r²SCAN run on Ag2Pt3Pd3 (C2/m) finished: resistivity × MFP, worst axis = 12.0 ×10⁻¹⁶ Ω m²
r²SCAN run on In2AuPdBa (P4/nmm) finished: resistivity × MFP, worst axis = 35.2 ×10⁻¹⁶ Ω m²
GW (G0W0 from r2SCAN) run on BiTeSe (C2/m) finished: computed Eg^dir = 0.79 eV, Z_VBM = 0.75, Z factor at the conduction band edge = 0.75
r2SCAN+rVV10 run on AuY4Te2S (P2/m) finished: Bader volume averaged over Y sites = 16.3 Å³, Bader volume averaged over Au sites = 36.9 Å³, Bader volume averaged over Te sites = 39.6 Å³, Bader volume averaged over S sites = 29.3 Å³
r²SCAN run on Y2Ni4IrGe3 (P-4m2) finished: ε″ (interband, 0.5 eV) = 78, ε″ (interband, 0.75 eV) = 41, ε″ (interband, 1 eV) = 29, ε″ (interband, 1.25 eV) = 23, ε″ (interband, 1.5 eV) = 21, ε″ (interband, 2 eV) = 18
r²SCAN run on Ga2La (P6/mmm) finished: percent change in lattice parameter a per 1% change in volume = 0.28, linear strain along c (%) per 1% increase in volume = 0.45
r2SCAN+rVV10 run on C20H36Cl2CuN12O8 (P-1) finished: distance to the convex hull = 393 meV per atom, cohesive energy = 4.27 eV per atom, mass per unit volume = 1.67 g/cc
r²SCAN run on ZnTi3C2 MAX phase finished: electron–phonon coupling constant times mean square phonon energy (r2SCAN, including any spin–orbit correction) = 379 meV², ω_log = 17.7 meV
r²SCAN run on CaWO4 (P2/c) finished: Vzz at the Ca nucleus = 2.28 ×10²¹ V/m², η of the EFG at Ca = 0.77, size of the Ca NMR quadrupolar coupling CQ = 2.25 MHz, highest Ca NQR frequency = 0.451 MHz, Vzz at the W nucleus = -25.4 ×10²¹ V/m², η of the EFG at W = 0.22
HSE06 run on α-Al2SrO4, aluminum-site silicon, site 2a at 0.22 0.32 0.71 finished: (+/0) charge transition level above the VBM = 5.87 eV, (+/0) charge transition level below the CBM = 0.08 eV, (0/-) charge transition level above the VBM = 5.91 eV, (0/-) charge transition level below the CBM = 0.04 eV
r2SCAN + SOC run on CdCu2SiTeSe3 (Cm) (remark: The undoped crystal's own electrons and holes change the coefficient by 10 μV/K or more up to 10¹⁸ per cm³ at 600 K and up to 10¹⁹ at 900 K, and the second set's often at heavier doping and lower temperature too. Those values, of which some even have their sign reversed, hang on the gap, and on giving electrons and holes the same relaxation time. r2SCAN usually makes a gap too narrow. HSE06 gives these bands a gap of 1.28 eV) finished: σ/τ (undoped, 600 K) = 0.0082 ×10¹⁸ per Ω m s, σ/τ (undoped, 900 K) = 0.13 ×10¹⁸ per Ω m s
HSE06 run on MgBa2As2 (Cmc2_1), vacancy on the arsenic sublattice, site 4a at 0 0.44 0.8 finished: (3+/2+) charge transition level above the VBM = 0.02 eV, (3+/2+) charge transition level below the CBM = 1.44 eV, (2+/+) charge transition level above the VBM = 0.69 eV, (2+/+) charge transition level below the CBM = 0.77 eV
r²SCAN run on Ni2CuAu9 (Cmmm) finished: mass per unit volume = 17.07 g/cc, average nearest-neighbour interatomic distance = 2.694 Å, cell parameter a = 4.101 Å, b lattice parameter = 12.23 Å, lattice parameter c = 7.577 Å, average of the 12 shortest interatomic distances from the Ni site = 2.726 Å
PET-OMAD-S (machine-learned potential) run on AgInSb (Ima2) finished: lowest zone-centre optic mode frequency (negative when imaginary) = 31.99 1/cm
r2SCAN+rVV10 with HSE06 band edges run on P2/c ScTaO4(110) on Pnma K2SO4(010) finished: valence band offset of ScTaO4 with respect to K2SO4 = 0.214 eV, conduction band offset of ScTaO4 with respect to K2SO4 = -1.58 eV
LDA run on BaPt2B2 (I4/mmm) finished: K0 = 113 GPa
r²SCAN run on Na3SeO4F (P-43m) finished: Bader volume averaged over Na sites = 8.9 Å³, Bader volume averaged over Se sites = 8.7 Å³, Bader volume averaged over O sites = 17.8 Å³, Bader volume averaged over F sites = 18.3 Å³
r2SCAN+rVV10 run on Tl2SeBr2Cl4 (I4/m) finished: distance to the convex hull = 2 meV per atom, cohesive energy = 2.51 eV per atom, mass per unit volume = 5.30 g/cc, formation enthalpy with spin-orbit coupling = -0.730 eV per atom
r2SCAN+U run on CoSiF6 (R-3) finished: elastic tensor component C11 = 77.7 GPa, elastic tensor component C12 = -9.9 GPa, elastic tensor component C13 = 34.9 GPa, elastic tensor component C33 = 114 GPa, elastic tensor component C44 = 60.9 GPa, elastic tensor component C14 = -26.9 GPa
HSE06+BSE run on N (P-1), +0.75% uniaxial strain along [010] finished: lowest direct exciton binding energy = 5.921 eV, optical gap (lowest bright exciton) = 7.551 eV, index of refraction at 589 nm (excitons included) = 1.413 [measured: unstrained N2 (solid): refractive index 1.22 (4 K)]
r2SCAN+rVV10 run on amorphous Sn29In28Zr25Ga18 oxide (remark: a learned potential made the glass) finished: vibrational specific heat (harmonic, T = 100 K) = 0.169 J g⁻¹ K⁻¹, vibrational specific heat (harmonic, T = 150 K) = 0.254 J g⁻¹ K⁻¹, vibrational specific heat (harmonic, T = 200 K) = 0.320 J g⁻¹ K⁻¹, vibrational specific heat (harmonic, T = 250 K) = 0.369 J g⁻¹ K⁻¹, vibrational specific heat (harmonic, T = 300 K) = 0.405 J g⁻¹ K⁻¹, vibrational specific heat (harmonic, T = 400 K) = 0.450 J g⁻¹ K⁻¹
MACE-MPA-0 (machine-learned potential) run on Pb5CdSe3Te3 (P3m1) (remark: without LO-TO splitting) finished: highest optical phonon frequency at Γ = 156 1/cm
r²SCAN run on Zr6NiGa2 (P-62m) finished: Bader volume averaged over Zr sites = 18.3 Å³, Bader volume averaged over Ni sites = 21.0 Å³, Bader volume averaged over Ga sites = 24.4 Å³
r2SCAN+rVV10 shifted to the HSE06 gap run on CdBaCl4 (P4/nbm) finished: long-wavelength index of refraction = 1.75, optical permittivity ε_opt = 3.07, 589 nm refractive index = 1.78, long-wavelength Δn = 0.017, birefringence at 589 nm = 0.019, Abbe number Vd = 40